Within r²SCAN+U, LaCrF6 (space group R-3m) is found to have an electrons per atom (filled shells, La 5d) of 0.8, a band centre from the valence band top (filled shells, La 5d) of -4.56 eV, an electrons per atom (filled shells, La 4f) of 0.2, a band centre from the valence band top (filled shells, La 4f) of -3.80 eV, an electrons per atom (filled shells, Cr 3d) of 3.9 and a band centre from the valence band top (filled shells, Cr 3d) of -2.05 eV.